DFT results

tetragonal lanthanum dicarbide (I4/mmm, No. 139) was studied in MACE-MPA-0 (machine-learned potential), where its unit cell volume (6 atoms) equals 103.0 Å³. Within PBE, Co9 Mg5 P7 (P-6, No. 174) (remark: doubtful: the cell isn't fully relaxed) is found to have a unit cell volume of 267.6 Å³ and a number of atoms in the cell of 21.